DFT results

| compound | symmetry | case | experiment | method | resistivity at 300 K [μΩ cm] |
|---|---|---|---|---|---|
| Pd7MgAs2 | I4/mmm | - | - | r2SCAN meta-GGA | 14.0 |
| SnCuPdZn | I-4m2 | - | - | DFT (PBEsol) | 11.5 |
| TaVC | P21/m | - | - | DFT (PBEsol) | 26.4 |
| PtTa | P4/mmm | - | - | r2SCAN meta-GGA | 10.0 |
| AlRu7 | Fm-3m | - | - | r2SCAN meta-GGA | 19.5 |
| AlGaAu2Ca | I-4m2 | - | - | r2SCAN meta-GGA | 17.3 |
| Al3PdY3Si2 | P-62m | - | - | r2SCAN meta-GGA | 49.9 |
| InCu3S4 | I-42m | - | - | r2SCAN meta-GGA | 28.7 |
| ScLaAsTe | R3m | - | - | r2SCAN meta-GGA | 67.1 |
| InPtY | P-62m | - | - | r2SCAN meta-GGA | 44.0 |
| Sc3Ru2Zn | P4/mmm | - | - | r2SCAN meta-GGA | 11.0 |
| PaO2 | Fm-3m | - | - | r2SCAN meta-GGA | 37.0 |
| TaSc2Mg | Cmmm | - | - | DFT (PBEsol) | 55.2 |
| CuGeTe | Pmn21 | lattice fixed to that of PdGeTe | - | r2SCAN meta-GGA | 31.5 |
| RhMo2Ta3 | P4/mmm | - | - | r2SCAN meta-GGA | 26.2 |
| Hf3Si2 | P4/mbm | - | - | r2SCAN meta-GGA | 35.0 |
| CdPdCa | Pnma | - | - | r2SCAN meta-GGA | 11.0 |
| MnP-type NiSi | Pnma | +3% biaxial strain in the (001) plane | unstrained NiSi (Pnma): resistivity 10.5 μΩ cm (298 K) | DFT (PBEsol) | 9.7 |
| AuSn | Pnma | - | AuSn (P63/mmc): resistivity 11.1 μΩ cm (298 K) | PBEsol with spin–orbit coupling | 18.0 |
| PbAgHo | P63mc | - | - | r2SCAN meta-GGA | 35.0 |
| rock-salt TiC | Fm-3m | - | resistivity 50 μΩ cm (NaCl type) | r2SCAN meta-GGA | 11.7 |
| NiSc | Pm-3m | - | - | r2SCAN meta-GGA | 8.3 |
| Hf5Si3 | P63/mcm | - | - | PBEsol with spin–orbit coupling | 41.0 |
| ScPdSn | F-43m | on the lattice of ScNiSn | - | DFT (PBEsol) | 25.5 |